[HSE06 + SOC] ZnInGaTe2Se2 (space group #5): electrical conductivity per relaxation time σ/τ of the undoped material at 900 K = 0.00021 ×10¹⁸ per Ω m s
[r2SCAN meta-GGA] ordered W0.5Mo0.5O3 (space group #38) (remark: signs depend on the cell's orientation): r33 (electronic contribution) = 0.00 pm/V, r51 (electronic contribution) = 0.18 pm/V, r23 (electronic contribution) = -0.05 pm/V, r42 (electronic contribution) = -0.06 pm/V, r13 (electronic contribution) = 0.12 pm/V
[r2SCAN meta-GGA] Li3UN3 (space group I4mm): net magnetization = 0.0 μ_B/atom
[r²SCAN + SOC] CsAuS (space group #63), electrons in the conduction band: maximum PF/τ at 300 K with a Seebeck coefficient of at least 100 μV/K in magnitude = 4.2 ×10¹⁰ W/(m K² s), maximum PF/τ at 600 K with a Seebeck coefficient of at least 100 μV/K in magnitude = 12 ×10¹⁰ W/(m K² s)